| compound | symmetry | functional | result |
|---|---|---|---|
| VS | P-6m2, no. 187 | LDA | unit-cell volume 25.01 Å³; number of atoms in the cell 2 |
| Cu3SbTe4 | P-43m, no. 215 | PBEsol | unit-cell volume 217.1 Å³; number of atoms in the cell 8 |
| Cu2BiSbS2F4 | Amm2, no. 38 | PBEsol | unit-cell volume (Z = 2) 341.2 Å³ |
| Ba2TlInSb2 | Cm, no. 8 | r2SCAN | unit-cell volume (24 atoms) 923.7 Å³; volume per atom 38.49 Å³ |
| La2GaAlO6 | C2/m | r2SCAN | unit-cell volume 226.8 Å³; number of atoms in the cell 20 |
| Sc2SeS | R-3m | LDA | unit-cell volume (hexagonal axes) 213.3 Å³; number of formula units Z 3 |
| Cu2CdSnSe2S2 | C2, no. 5 | HSE06 | unit-cell volume 369.9 Å³; number of formula units Z 2 |
| AgIF6 | Fm-3m, no. 225 | SevenNet-0 (machine-learned potential) | unit-cell volume (32 atoms) 713.4 Å³ |